Calculated properties

Pd3InSn2 (P-6m2)
functional: PBEsol+DMFT
electronic specific-heat coefficient γ: 5.862 mJ/(mol K²)

Nb2CSe2 (#164)
functional: r2SCAN+rVV10
energy above hull (E_hull): 9 meV/atom
cohesive energy: 6.26 eV/atom
density of states at the Fermi level: 0.19 per eV per atom
bare Sommerfeld coefficient: 2.30 mJ/(mol K²)
crystallographic density D_x: 6.80 g cm⁻³

Au4SnGe (P-1)
functional: r2SCAN meta-GGA
energy above hull (E_hull): 101 meV/atom
cohesive energy: 3.41 eV/atom
density of states at the Fermi level: 0.31 per eV per atom
bare Sommerfeld coefficient: 4.32 mJ/(mol K²)
crystallographic density D_x: 13.43 g cm⁻³
formation enthalpy with spin-orbit coupling: 0.066 eV/atom

YPt3Al2 (#194)
functional: r2SCAN meta-GGA
energy above hull (E_hull): 0.0 meV/atom
cohesive energy: 5.98 eV/atom
density of states at the Fermi level: 0.27 per eV per atom
bare Sommerfeld coefficient: 3.84 mJ/(mol K²)
crystallographic density D_x: 11.79 g cm⁻³
formation enthalpy with spin-orbit coupling: -1.231 eV/atom